DFT results

Compound & Space group & Method & Remark & Magnetic moment [μB/formula unit] \\
\hline
RhCd & Pm-3m & DFT-r2SCAN & - & 0.00 \\
YFeCuSi$_{2}$ & I$\bar{4}$m2 & DFT-r2SCAN & - & 0.00 \\
ZrTaO3(BO3) & R3 & r²SCAN+rVV10 & - & 0.00 \\
chalcopyrite MgSiAs$_{2}$ & - & HSE06+D3 & - & 0.00 \\
RuNi$_{3}$Cu$_{4}$ & P$\bar{4}$m2 & DFT-HSE06 & another spin order may be lower & 4.20 \\
Au$_{8}$Ge$_{7}$P$_{9}$ & Pc & DFT-r2SCAN & - & 0.00 \\
Ag(NO3)2 & C2/c & r²SCAN+D4 & - & 0.00 \\
Sr$_{3}$Ta$_{6}$Si$_{4}$O$_{26}$ & P$\bar{6}$2m & DFT-r2SCAN & - & 0.00 \\
CoFI & P2$_{1}$/m & BEEF-vdW & another spin order may be lower & 3.0 \\
Ca5CAs2 & P21/c & DFT-r2SCAN & - & 0.00 \\
VMoS$_{2}$Te$_{2}$ & Cm & TM & another spin order may be lower & 0.80 \\
La8Co3Zn2 & P2/m & DFT-r2SCAN & - & 0.00 \\
Ti5Sb3 & Pnma & r²SCAN+rVV10 & the magnetic order is undecided & 0.00 \\
Li4Ca(BO3)2 & Pnnm & DFT-r2SCAN & - & 0.00 \\
C15 NbCr$_{2}$ & Fd$\bar{3}$m & revPBE+D3 & - & 0.00 \\
CsCl-type FeCo & - & DFT-PBEsol & - & 4.49 \\